{"formula": "HfSSe9Zr4", "sg": "Cm, monoclinic", "xc": "PET-MAD-S 1.6+D3(BJ) (machine-learned potential)", "unit cell volume (30 atoms) [Å³]": 751.7}
{"formula": "Bi2O6Os", "sg": "P-1, triclinic", "xc": "r2SCAN", "conventional cell volume (18 atoms) [Å³]": 234.7}
{"formula": "Mo6Ti", "sg": "Fmmm, orthorhombic", "xc": "PBEsol", "unit-cell volume [Å³]": 429.6, "number of atoms in the cell": 28, "volume per atom [Å³]": 15.34}
{"formula": "AlKO2", "sg": "Pna21, orthorhombic", "xc": "TM", "cell volume (Z = 4) [Å³]": 231.2}